{"formula": "Y8RhPd2", "sg": "C2/m", "xc": "r²SCAN", "net spin moment [μB per atom]": 0.04}
{"formula": "V3Al", "sg": "Pm-3n", "case": "+1.5% uniaxial strain along [110]", "xc": "mBEEF", "remark": "doubtful: the cell isn't fully relaxed", "net spin moment [μB per atom]": 0.42}
{"formula": "ZnMo8O10", "sg": "I41", "xc": "r²SCAN+U", "net spin moment [μB per atom]": 0.00}
{"formula": "Fe2TeS6", "sg": "P42/mnm", "xc": "r²SCAN", "net spin moment [μB per atom]": 0.67}
{"formula": "TlMnSnBr5", "sg": "C2/c", "xc": "r²SCAN+U+rVV10", "net spin moment [μB per atom]": 0.00}
{"formula": "NiPdPtCu", "sg": "I-4m2", "xc": "r²SCAN", "net spin moment [μB per atom]": 0.39}
{"formula": "SrMoO3", "sg": "P21/m", "xc": "r²SCAN+U", "net spin moment [μB per atom]": 0.00}
{"formula": "V2AuGe", "sg": "P4/mmm", "xc": "r²SCAN", "net spin moment [μB per atom]": 0.00}
{"formula": "ZrTiInAl", "sg": "P4mm", "xc": "r²SCAN", "net spin moment [μB per atom]": 0.00}
{"formula": "Ca3Hf2O7", "sg": "Cmc21", "xc": "HSEsol", "net spin moment [μB per atom]": 0.00}
{"formula": "Si2Se", "sg": "Pmmn", "xc": "r²SCAN", "net spin moment [μB per atom]": 0.00}
{"formula": "Li2GaMnSe4", "sg": "P2/m", "case": "spins ferromagnetic", "xc": "AM05", "net spin moment [μB per atom]": 0.46}
{"formula": "LiCa3OsO6", "sg": "R-3c", "xc": "revPBE", "remark": "in its own antiferromagnetic order", "net spin moment [μB per atom]": 0.00}
{"formula": "moganite (SiO2)", "xc": "r²SCAN", "net spin moment [μB per atom]": 0.00}
{"formula": "Ni4As3Se5", "sg": "R3", "xc": "r²SCAN", "net spin moment [μB per atom]": 0.06}
{"formula": "WMoNi14", "sg": "P4/mmm", "xc": "r²SCAN", "net spin moment [μB per atom]": 0.20}